Compound & Space group & Method & Remark & Net magnetic moment [μB per formula unit] \\
\hline
ZrVO4 & No. 13 & r²SCAN & - & 0.00 \\
BaAcFe2O5 & No. 123 & r²SCAN & - & 0.00 \\
Na4NiCo3O8 & R-3m & r2SCAN+U & - & 1.00 \\
La2TiInO6 & No. 148 & HSE06 & another spin order may be lower & 1.0 \\
LiGdTl & P63/mmc & PBE & - & 7.6 \\
L12 FePt3 & No. 221 & revPBE+D3 & in its own antiferromagnetic order & 0.00 \\
Cu16Fe7InSn8Se32 & No. 121 & r²SCAN & the magnetic order is undecided & 3.97 \\
V2WGaB5 & No. 187 & PBE & - & 0.00 \\
Mn2Pd4InP & R-3m & HSE06 & another spin order may be lower & 9.26 \\
Mn2Co2Al & No. 139 & r²SCAN & - & 0.00 \\
B2 MnPd & No. 221 & LDA & - & 0.00 \\
FeNi3 & Pmmn & r²SCAN & - & 5.1 \\
Ca2Rh3Ga & R-3m & r²SCAN & - & 0.00 \\
NaFe3Al6Si6O21(BO3)3F & R3m & r2SCAN+U & - & 5.0 \\
CuInAl4S8 & No. 160 & r²SCAN & - & 0.00 \\
NaHSeO4 & P21/c & r²SCAN & - & 0.00 \\
SiO2 & No. 4 & r²SCAN & - & 0.00 \\
Sn3Se5 & No. 62 & r2SCAN+rVV10 & - & 0.00 \\
spinel MgAl2S4 & - & r²SCAN & - & 0.00 \\
Nb2TiVS8 & Cm & AM05 & another spin order may be lower & 0.66 \\
V5Ni3Ga18 & Cm & PBE & another spin order may be lower & 1.17 \\
Cu2Mn3TiS8 & No. 166 & r²SCAN & - & 11.00 \\
Pd5GaP & No. 123 & r²SCAN & - & 0.00 \\
SbSeBr & Pnma & optB86b-vdW & - & 0.00 \\
CoMnSi2N4 & No. 17 & r²SCAN & - & 0.00 \\
D019 Fe3Ga & - & TASK & - & 7.56 \\
NaZr2TiF11 & No. 12 & r²SCAN & - & 0.00 \\
YCo2Ga & No. 225 & r²SCAN & - & 0.00 \\
NaC4Bi2Se & No. 10 & r2SCAN+rVV10 & - & 0.00 \\
K3AgO & No. 221 & r²SCAN & - & 0.00 \\
Ac2Ti3O9 & No. 164 & r²SCAN & - & 0.00 \\
MgIr3B2 & P6222 & r²SCAN & - & 0.00 \\